Calculated properties

When amorphous Si-Ca-O (cation ratio Si:Ca = 79:21) is calculated with r²SCAN+rVV10 (remark: a learned potential made the glass; this method failed its lab check; its conductivities tend to be low), the Allen–Feldman κ at 100 K is 0.440 W/(m K), the Allen–Feldman κ at 150 K is 0.602 W/(m K), the Allen–Feldman κ at 200 K is 0.713 W/(m K), the Allen–Feldman κ at 250 K is 0.791 W/(m K), the Allen–Feldman κ at 400 K is 0.931 W/(m K) and the Allen–Feldman κ at 500 K is 0.982 W/(m K).
We ran r²SCAN+rVV10 on amorphous Ta60Nb30Y10 oxide (remark: a learned potential made the glass; this method failed its lab check; its conductivities tend to be low) and found that its Allen–Feldman κ at 100 K is 0.351 W/(m K), its Allen–Feldman κ at 150 K is 0.472 W/(m K), its Allen–Feldman κ at 200 K is 0.558 W/(m K), its Allen–Feldman κ at 250 K is 0.620 W/(m K), its Allen–Feldman κ at 400 K is 0.727 W/(m K) and its Allen–Feldman κ at 500 K is 0.762 W/(m K).
When amorphous As38Se36Te26 is calculated with r²SCAN+rVV10 (remark: a learned potential made the glass; this method failed its lab check; its conductivities tend to be low), the Allen–Feldman κ at 600 K is 0.134 W/(m K).
When amorphous SiC₁₉ (mass density 3.450 g cm⁻³) is calculated with r²SCAN+rVV10 (remark: a learned potential made the glass; the glass is under strong stress; this method failed its lab check; its conductivities tend to be low), the Allen–Feldman κ at 600 K is 3.57 W/(m K).
We ran r²SCAN+rVV10 on amorphous Sb-Se (41 at.% Se, balance Sb) (remark: a learned potential made the glass; this method failed its lab check; its conductivities tend to be low) and found that its Allen–Feldman κ at 600 K is 0.162 W/(m K).
When amorphous Si23Ge11Te66 is calculated with r²SCAN+rVV10 (remark: a learned potential made the glass; this method failed its lab check; its conductivities tend to be low), the Allen–Feldman κ at 100 K is 0.108 W/(m K), the Allen–Feldman κ at 150 K is 0.113 W/(m K), the Allen–Feldman κ at 200 K is 0.114 W/(m K), the Allen–Feldman κ at 250 K is 0.115 W/(m K), the Allen–Feldman κ at 400 K is 0.117 W/(m K) and the Allen–Feldman κ at 500 K is 0.117 W/(m K).
When amorphous aluminum lanthanum boron silicon oxide (Al₀.₄₆La₀.₂₄B₀.₁₆Si₀.₁₄O₁.₅₇) is calculated with r²SCAN+rVV10 (remark: a learned potential made the glass; this method failed its lab check; its conductivities tend to be low), the Allen–Feldman κ at 600 K is 0.950 W/(m K).
We ran r²SCAN+rVV10 on amorphous silicon aluminum zirconium oxide (Si₀.₅₃Al₀.₄Zr₀.₀₇O₁.₈) (remark: a learned potential made the glass; this method failed its lab check; its conductivities tend to be low) and found that its Allen–Feldman κ at 600 K is 1.12 W/(m K).
When amorphous Se-As-Te (40 at.% As and 17 at.% Te, balance Se) is calculated with r²SCAN+rVV10 (remark: a learned potential made the glass; this method failed its lab check; its conductivities tend to be low), the Allen–Feldman κ at 600 K is 0.136 W/(m K).
When amorphous Sb-Se (46 at.% Se, balance Sb) is calculated with r²SCAN+rVV10 (remark: a learned potential made the glass; this method failed its lab check; its conductivities tend to be low), the Allen–Feldman κ at 100 K is 0.174 W/(m K), the Allen–Feldman κ at 150 K is 0.184 W/(m K), the Allen–Feldman κ at 200 K is 0.188 W/(m K), the Allen–Feldman κ at 250 K is 0.190 W/(m K), the Allen–Feldman κ at 400 K is 0.193 W/(m K) and the Allen–Feldman κ at 500 K is 0.193 W/(m K).
When amorphous Zr-doped TiO₂ (20 cation % Zr) is calculated with r²SCAN+rVV10 (remark: a learned potential made the glass; this method failed its lab check; its conductivities tend to be low), the Allen–Feldman κ at 100 K is 0.511 W/(m K), the Allen–Feldman κ at 150 K is 0.756 W/(m K), the Allen–Feldman κ at 200 K is 0.938 W/(m K), the Allen–Feldman κ at 250 K is 1.07 W/(m K), the Allen–Feldman κ at 400 K is 1.28 W/(m K) and the Allen–Feldman κ at 500 K is 1.34 W/(m K).
When amorphous In-Mg-O (cation ratio In:Mg = 79:21) is calculated with r²SCAN+rVV10 (remark: a learned potential made the glass; this method failed its lab check; its conductivities tend to be low), the Allen–Feldman κ at 600 K is 0.915 W/(m K).
When amorphous C:H (42 at.% H, mass density 2.461 g cm⁻³) is calculated with r²SCAN+rVV10 (remark: a learned potential made the glass; the glass is under strong stress; this method failed its lab check; its conductivities tend to be low), the Allen–Feldman κ at 100 K is 0.405 W/(m K), the Allen–Feldman κ at 150 K is 0.730 W/(m K), the Allen–Feldman κ at 200 K is 1.04 W/(m K), the Allen–Feldman κ at 250 K is 1.32 W/(m K), the Allen–Feldman κ at 400 K is 1.93 W/(m K) and the Allen–Feldman κ at 500 K is 2.20 W/(m K).
When amorphous In66Hf28Zn6 oxide is calculated with r²SCAN+rVV10 (remark: a learned potential made the glass; this method failed its lab check; its conductivities tend to be low), the Allen–Feldman κ at 100 K is 0.431 W/(m K), the Allen–Feldman κ at 150 K is 0.571 W/(m K), the Allen–Feldman κ at 200 K is 0.671 W/(m K), the Allen–Feldman κ at 250 K is 0.741 W/(m K), the Allen–Feldman κ at 400 K is 0.848 W/(m K) and the Allen–Feldman κ at 500 K is 0.880 W/(m K).
We ran r²SCAN+rVV10 on amorphous Ge-Te-Se-As (25 at.% Te, 23 at.% Se and 9 at.% As, balance Ge) (remark: a learned potential made the glass; this method failed its lab check; its conductivities tend to be low) and found that its Allen–Feldman κ at 600 K is 0.169 W/(m K).
We ran r²SCAN+rVV10 on amorphous Si₃₂.₉Al₄.₉Zr₂.₈O₂₀.₂N₃₉.₂ (remark: a learned potential made the glass; this method failed its lab check; its conductivities tend to be low) and found that its Allen–Feldman κ at 100 K is 0.437 W/(m K), its Allen–Feldman κ at 150 K is 0.694 W/(m K), its Allen–Feldman κ at 200 K is 0.893 W/(m K), its Allen–Feldman κ at 250 K is 1.04 W/(m K), its Allen–Feldman κ at 400 K is 1.31 W/(m K) and its Allen–Feldman κ at 500 K is 1.40 W/(m K).